When C15 Ir₂Y ((001) biaxial strain, ε = -0.5%) is calculated with GGA-PBE, the electronic DOS in a window of about ±0.2 eV centered on the Fermi energy is 0.602 states/eV per atom.
When Rb₆TeSe₂ (#71) is calculated with GGA-PBEsol (remark: doubtful), the harmonic mean of the directional hole effective masses is 2.326 m_e.
We ran r2SCAN+rVV10 on Mn3Cl8 (C2/m) and found that its mass density is 2.95 g/cm^3, its ΔE vs. competing phases is 21 meV per atom and its cohesive energy is 3.36 eV per atom.
When MoSeTe (#187) (ε_biax = +3.6% in the (0001) plane, all other strains zero) is calculated with DFT-LDA, the lowest optical-branch frequency at the BZ center (negative for an imaginary mode) is 26.34 1/cm.